Calculated properties

[r²SCAN] Ba6MgIn [I4/mmm]: ⟨V_Bader⟩(Ba) = 52.6 Å³, ⟨V_Bader⟩(Mg) = 50.2 Å³, ⟨V_Bader⟩(In) = 60.3 Å³
[r2SCAN+rVV10] a-Ge–Te–Se (18 at.% Ge, 34 at.% Te and 48 at.% Se) (remark: a learned potential made the glass; this method failed its lab check; its conductivities tend to be low): Allen–Feldman thermal conductivity κAF at T = 600 K = 0.124 W/m·K
[GGA-PBEsol] In2Ga2AsSb3 [Pmm2], -1% biaxial strain in the (100) plane: V/N = 29.6 Å3/atom
[r²SCAN] WRh3 [P63/mmc]: ε′(633 nm) = 20, optical dielectric constant (imaginary part, 633 nm) = 47
[HSE] BiCrO4 [Fddd, No. 70]: calculated minimum direct energy gap = 1.80 eV
[r²SCAN] B2 nickel monoaluminide [Pm-3m, No. 221], T/K = 300: cubic anharmonic force as a percentage of the harmonic force at classical thermal displacements = 17, four-phonon share of heat-carrying phonon scattering in per cent = 11, tunnelling contribution as a percentage of thermal conductivity = 1
[GGA-PBEsol] Cd2Zn2S3Se(11-20) surface [R3m, No. 160], 4.0 Å slab: VBM depth below vacuum = 5.96 eV
[r2SCAN+U] Ca2CoPdO5 [Cmc21]: ⟨V_Bader⟩(Ca) = 11.2 Å³, ⟨V_Bader⟩(Co) = 9.9 Å³, ⟨V_Bader⟩(Pd) = 11.5 Å³, ⟨V_Bader⟩(O) = 12.1 Å³
[r2SCAN+U and HSE06] ferric phosphate [Pbca, No. 61]: frequency of the strongest IR mode = 1013 1/cm, highest infrared intensity among the vibrational modes = 1442 km/mol, total infrared absorption intensity = 5976 km/mol, highest polar LO phonon frequency = 1185 1/cm
[r2SCAN+U] LiAgCoCl6 [C2/c]: magnetization M = 0.00 μB/atom
[HSE] Ba6Rh2PBr3 [C2/m]: calculated band-gap energy = 1.20 eV
[WC] FeCoSn4 [I422] (remark: doubtful: it includes the strain energy of another functional's geometry): enthalpy of formation = -0.08 eV/atom